DFT results

| Crystal | Symmetry | Functional | Formation energy [eV per atom] |
|---|---|---|---|
| Au2HfAl | No. 225 | revTPSS | -0.50 |
| In4Sb | P-3m1 | DFT-PBEsol | 0.04 |
| OsPt2 | No. 164 | optB86b-vdW | 0.09 |
| Zr4RhCu | Cmmm | DFT (LDA) | -0.36 |
| Gd3YFe4O12 | No. 6 | r²SCAN+U | -2.83 |
| Ba2TmPaS6 | No. 14 | r²SCAN+rVV10 | -2.32 |
| HfFeSi | P4/nmm | MACE-MPA-0 (machine-learned potential) | -0.69 |
| LiLaS2 | No. 166 | WC | -1.87 |
| Tl3HgNp3S8 | P-1 | r²SCAN+rVV10 | -1.20 |
| Pd2Te2Se | P21/m | DFT-r2SCAN | -0.31 |
| Hg5Se2Te3 | R3m | PET-MAD-S 1.6 (machine-learned potential) | -0.22 |
| La2MgCBi | No. 123 | r²SCAN+rVV10 | -0.57 |
| LiNb3O8 | No. 14 | r²SCANh | -2.88 |
| Sc2(SO4)2(SeO4) | No. 7 | r²SCAN+rVV10 | -2.08 |
| CoSn2O2F3 | No. 14 | r²SCAN+U+rVV10 | -2.05 |
| HgGe2Bi2 | No. 141 | r²SCAN+rVV10 | 0.23 |